First-principles data

According to r2SCAN meta-GGA, rutile O2Sn (temperature: 600, doping: 21) has a ratio of the best axis's peak power factor with electrons at 600 K to the worst axis's at that doping of 1.2, a complexity factor with 10²¹ holes per cm³ at 600 K of 0.8 and a ratio of the best axis's peak power factor with holes at 600 K to the worst axis's at that doping of 1.1.